r2SCAN gives CoNi$_2$Zn$_3$ (P4/mmm) a unit cell volume (Z = 1) of 68.84 Å³ and a volume per atom of 11.47 Å³.
r2SCAN gives LuNiSi (P$\bar{6}$2m) a unit cell volume (Z = 3) of 140.8 Å³.
r²SCAN+U+rVV10 predicts that CrO$_6$W (P$\bar{1}$) has a unit cell volume (16 atoms) of 185.8 Å³ and a volume per atom of 11.61 Å³.
PBEsol predicts that ordered Zr$_{1.5}$Ti$_{1.5}$CN$_2$ (Pmm2) has a unit cell volume (12 atoms) of 130.4 Å³.
r2SCAN gives MgNiSn (Pnma) a unit cell volume (Z = 4) of 221.5 Å³.
LDA gives HfTe$_2$ (P6$_3$/mmc) a unit cell volume (Z = 2) of 171.2 Å³.
PBE gives Au5Ag (C2/m) a unit cell volume of 214.9 Å³ and a number of atoms in the cell of 12.
LDA predicts that Ba3Dy2P4S16 (Pbcn) has a unit cell volume of 2307 Å³, a number of formula units Z of 4 and a volume per atom of 23.07 Å³.